{"formula": "tetragonal Th₂TlH₄", "sg": "#140", "xc": "r2SCAN", "DOS(EF) [per eV per atom]": 0.19}
{"formula": "Mg3Pd2Zn4", "sg": "C2/m", "xc": "r2SCAN", "DOS(EF) [per eV per atom]": 0.26}
{"formula": "monoclinic Ti₄RhPt₃", "sg": "#6", "xc": "r2SCAN", "DOS(EF) [per eV per atom]": 0.59}
{"formula": "tetragonal SrLa₂Mn₂O₇", "sg": "#139", "xc": "r²SCAN+U", "DOS(EF) [per eV per atom]": 0.080}